Calculated properties

1. TeOF2 (P21): r2SCAN+rVV10 elastic constant C11 47.0 GPa, elastic constant C12 22.1 GPa, elastic constant C13 19.9 GPa, elastic constant C22 38.2 GPa, elastic constant C23 21.5 GPa, elastic constant C33 54.8 GPa
2. La3AuIn3Ge2 (P-62m, no. 189): r2SCAN elastic constant C11 90.3 GPa, elastic constant C12 58.7 GPa, elastic constant C13 47.6 GPa, elastic constant C33 128 GPa, elastic constant C44 47.0 GPa
3. Na3LiWO5 (P-1, no. 2): r2SCAN elastic constant C44 51.6 GPa, elastic constant C55 42.5 GPa, elastic constant C66 53.3 GPa, elastic constant C14 2.3 GPa, elastic constant C15 -13.4 GPa, elastic constant C16 -11.2 GPa
4. C12H10ClNO2Ru (P-1, no. 2): r2SCAN+rVV10 elastic constant C45 1.0 GPa, elastic constant C46 -0.2 GPa, elastic constant C56 -0.1 GPa
5. MgGaAlTe2Se2 (P1): r2SCAN+rVV10 elastic constant C45 -0.4 GPa, elastic constant C46 1.4 GPa, elastic constant C56 -0.5 GPa
6. Ca2IrCuAl4 (Amm2, no. 38): r2SCAN elastic constant C11 133 GPa, elastic constant C12 60.2 GPa, elastic constant C13 25.9 GPa, elastic constant C22 157 GPa, elastic constant C23 29.8 GPa, elastic constant C33 84.2 GPa
7. Sc5Sb4As (I4/mmm, no. 139): r2SCAN elastic constant C11 127 GPa, elastic constant C12 63.9 GPa, elastic constant C13 27.2 GPa, elastic constant C33 166 GPa, elastic constant C44 31.3 GPa, elastic constant C66 69.4 GPa
8. Cu2RhTeO6 (P-1, no. 2): r2SCAN elastic constant C11 203 GPa, elastic constant C12 74.9 GPa, elastic constant C13 71.6 GPa, elastic constant C22 137 GPa, elastic constant C23 101 GPa, elastic constant C33 190 GPa
9. Zn2As2O7 (C2/m, no. 12): r2SCAN elastic constant C46 -24.0 GPa
10. In3PO4 (P6_3, no. 173): r2SCAN elastic constant C11 32.2 GPa, elastic constant C12 6.0 GPa, elastic constant C13 11.7 GPa, elastic constant C33 52.1 GPa, elastic constant C44 20.8 GPa
11. NaScF4 (P3_1, no. 144): r2SCAN elastic constant C15 -0.6 GPa
12. Hf4BiAsP2 (P-6m2): r2SCAN elastic constant C11 203 GPa, elastic constant C12 85.3 GPa, elastic constant C13 97.7 GPa, elastic constant C33 226 GPa, elastic constant C44 117 GPa